Calculated properties

Formula & Space group & Case & Functional & Result \\
\hline
tetragonal Ni2B (211) grown on orthorhombic SrCaGe (001) & - & - & r2SCAN+rVV10 & smallest cross-interface atomic separation 2.25 Å; interface dipole potential step ΔV 2.74 eV \\
Ge2O3F2 & No. 2 & (01-1) facet, terminated by F (out of OF2), with half a plane of Ge, OF (out of OF2) and O beneath & r2SCAN & outward shift δz of outer F atoms with respect to mid-slab 0.61 Å \\